At the r2SCAN meta-GGA level, AlMoHf in Amm2, no. 38 shows a bulk modulus B0 of 159 GPa.

According to r2SCAN meta-GGA, NaAlF4 in Cmcm has a bulk modulus B0 of 74 GPa.

According to DFT-LDA, Al2B in P-3m1 has a bulk modulus B0 of 115 GPa.

At the r2SCAN meta-GGA level, Ga₂ZnRu₄Sc in P4/mmm, no. 123 shows a bulk modulus B0 of 193 GPa.

According to r2SCAN meta-GGA, 6H hexagonal perovskite WFe₂Ba₃O₉ has a bulk modulus B0 of 135 GPa.

At the r2SCAN meta-GGA level, TiInMnS₃ in Cmcm, no. 63 shows a bulk modulus B0 of 37 GPa.

According to r2SCAN+rVV10, TlHgAc in P6₃/mmc, no. 194 has a bulk modulus B0 of 54 GPa.

At the r2SCAN meta-GGA level, Ru₆NiTa₅ in Immm, no. 71 shows a bulk modulus B0 of 259 GPa.